Simulation summary

* BaMg2Bi2 (P-3m1): DFT-r2SCAN unit-cell volume 171.6 Å³, number of atoms in the cell 5
* Pt7CdGe2 (I4/mmm): DFT-r2SCAN volume of the conventional unit cell (Z = 2) 327.0 Å³, volume per atom 16.35 Å³
* Mo (Im-3m): DFT (LDA) cell volume (2 atoms) 29.97 Å³
* Pb4Sn2S2Te3Se (C2): DFT-PBEsol (remark: doubtful: it relaxed to a cell whose proportions differ from the given one's by over 8%) volume of the conventional unit cell 701.6 Å³, number of formula units Z 2, volume per atom 29.23 Å³